| compound | space group | theory | remark | result |
|---|---|---|---|---|
| LaMnAs | P4/nmm | LDA | - | magnetization M 0.35 μ_B/atom |
| Cu2HfGa | Fm-3m | r²SCAN | metallic, and in good metals electrons carry most of the heat | Pugh ratio (K/G) 3.32; longitudinal wave speed c$_L$ 4.41 km/s; shear sound velocity 2.04 km/s; average elastic wave velocity v$_m$ 2.30 km/s; Debye temperature θ$_D$ 281 K; minimal lattice thermal conductivity (k$_{min}$) 0.80 W/(m K) |
| orthorhombic MgPt$_2$Al$_5$ | No. 71 | r²SCAN | - | free-carrier plasma energy without interband screening 5.43 eV; smallest principal Drude plasma energy ħω_p 4.85 eV; lowest plasmon energy ħω_pl 17.28 eV; −ε$_1$/ε$_2$ at 633 nm 0.35; percentage of solar radiation absorbed by an opaque slab 36 %; daylight transmittance of a 10 nm film 24 % |
| Ti3Pd2Al | Cmmm | r²SCAN | - | average Ti Bader charge 1.09 e; average Pd Bader charge -1.74 e; average Al Bader charge 0.21 e |